Simulation summary

r2SCAN run on SrSeO4 (space group #63) finished: electron band mass = 0.59 m₀
PBEsol run on In4CuPd (space group #123) finished: second-order elastic constant C44 = 31.36 GPa, orientationally averaged unscreened plasma frequency = 7.295 eV, ħω_p,ab = 7.450 eV, c-axis Drude plasma frequency = 6.975 eV, bulk resistivity × MFP, directional mean = 10.72 10⁻¹⁶ Ω m², basal-plane resistivity scaling figure of merit (ρ0λ) = 10.32 10⁻¹⁶ Ω m²
r2SCAN run on sulvanite NbCu3Se4 finished: average Bader charge of Cu = 0.35 e, average Bader charge of Nb = 1.55 e, average Bader charge of Se = -0.65 e
r²SCAN+rVV10 run on Cs2S2 (space group #92) finished: unsigned quadrupole coupling constant (QCC) of S = 45.8 MHz, highest S NQR frequency = 22.9 MHz